1. Ni11Ir (space group P-3m1): DFT (r2SCAN) calculated density 10.60 g/cc, energy above the lowest-energy combination of other phases 10 meV/atom, cohesive energy Ec 4.85 eV per atom, N(EF) 1.18 per eV per atom
2. Sr5As2S2 (space group C2/m): DFT (r2SCAN) calculated density 3.52 g/cc, energy above the lowest-energy combination of other phases 85 meV/atom, cohesive energy Ec 4.05 eV per atom
3. CoAlO3 (space group Pna21): DFT (r2SCAN) calculated density 5.38 g/cc, energy above the lowest-energy combination of other phases 90 meV/atom, cohesive energy Ec 5.60 eV per atom
4. Zr30Nb6C30F (space group Cm), no spin: DFT (r2SCAN) calculated density 6.65 g/cc, cohesive energy Ec 7.49 eV per atom, N(EF) 0.312 per eV per atom
5. CrRuAl3 (space group Pm-3m): DFT (r2SCAN) calculated density 5.37 g/cc, energy above the lowest-energy combination of other phases 198 meV/atom, cohesive energy Ec 4.47 eV per atom, N(EF) 0.32 per eV per atom
6. FeIr2 (space group P-3m1): DFT (r2SCAN) calculated density 17.87 g/cc, energy above the lowest-energy combination of other phases 95 meV/atom, cohesive energy Ec 6.35 eV per atom, N(EF) 1.10 per eV per atom
7. KMo5Se2S8 (space group P-1): revTPSS calculated density 4.06 g/cc, N(EF) 0.29 per eV per atom
8. La2Co2AlSi (space group P4mm): DFT (r2SCAN) calculated density 6.027 g/cc, average nearest-neighbour interatomic distance 2.568 Å, unit-cell parameter a 4.075 Å, lattice constant c 7.477 Å, mean Al-site bond distance (CN = 4) 2.398 Å
9. CaPd2Ga (space group P63/mmc): revTPSS calculated density 7.07 g/cc, N(EF) 0.41 per eV per atom
10. amorphous Ta0.54Al0.29Ti0.17O2.125: r2SCAN+rVV10 (remark: a learned potential made the glass) mass density (ρ) 6.122 g/cc, E 109.816 GPa, ⟨CN_cation⟩ 5.305, average bond length 1.914 Å, energy of formation from the elements -3.105 eV per atom
11. a-Se0.56Ge0.27Te0.17: r2SCAN+rVV10 (remark: a learned potential made the glass) mass density (ρ) 4.417 g/cc, E 15.515 GPa, mean number of nearest neighbours 2.553, average bond length 2.439 Å, energy of formation from the elements -0.130 eV per atom
12. MoMn2C (space group C2/c): DFT (r2SCAN) calculated density 7.47 g/cc, cohesive energy Ec 4.92 eV per atom, N(EF) 0.652 per eV per atom